| Compound | Symmetry | Theory | Result | expt. |
|---|---|---|---|---|
| CeNi2F8 | C2/m, No. 12 | r²SCAN+U | formation energy relative to the convex hull 221 meV atom⁻¹; ρ 5.88 g/cc | - |
| Ac2PuO6 | Pnnm | r²SCAN+U | formation energy relative to the convex hull 81 meV atom⁻¹; ρ 7.31 g/cc | - |
| FeTe | Cmme | r²SCAN+rVV10 | formation energy relative to the convex hull 0.0 meV atom⁻¹; E_coh 3.82 eV atom⁻¹; ρ 6.06 g/cc; DFT+SOC formation energy -0.095 eV atom⁻¹ | FeTe (P4/nmm): cohesive energy = 650 kJ/mol (heats of formation); FeTe (tetragonal, P4/nmm): density = 6.8 g/cm³ (298 K) |
| K2SrCu2Cl6 | C2/m, No. 12 | r²SCAN+rVV10 | formation energy relative to the convex hull 74 meV atom⁻¹; E_coh 3.61 eV atom⁻¹; ρ 2.78 g/cc | - |